Simulation summary

| Formula | Functional | Remark | Hydrostatic pressure [GPa] |
|---|---|---|---|
| Si32C63H5 glass (at.%, ρ = 2.462 g/cm³) | r²SCAN+rVV10 | a learned potential made the glass | -1.0 |
| Si22C40H38 glass (at.%, ρ = 1.772 g/cm³) | r²SCAN+rVV10 | a learned potential made the glass | -1.9 |